Within HSEsol, CaHf2GeO7 in Cmcm is found to have a conventional cell volume (44 atoms) of 487.1 Å³.

Within r²SCAN, Mg2La4TlGaN2 in I4/mmm, tetragonal is found to have a conventional cell volume (Z = 2) of 468.0 Å³.

Within LAK, Cs3Na2SiP3 in Cmce, orthorhombic is found to have a conventional cell volume (Z = 8) of 2148 Å³ and a volume per atom of 29.84 Å³.

NaPb in P4/mmm, tetragonal was studied in MACE-MPA-0 (machine-learned potential), where its conventional cell volume (2 atoms) equals 58.39 Å³.

Within r²SCAN, IF in C2/c is found to have a conventional cell volume (Z = 4) of 230.2 Å³.

Within r²SCAN+rVV10, Ag3TiAl4 in P4/mmm, tetragonal is found to have a conventional cell volume of 128.8 Å³, a number of formula units Z of 1 and a volume per atom of 16.10 Å³.

Within MACE-MPA-0 (machine-learned potential), Ag2CaO2 in C2/c, monoclinic is found to have a conventional cell volume (20 atoms) of 377.7 Å³.

Within HSEsol, Tl2Hg4AlBr3Cl6 in P-1, triclinic is found to have a conventional cell volume of 1075 Å³ and a number of atoms in the cell of 32.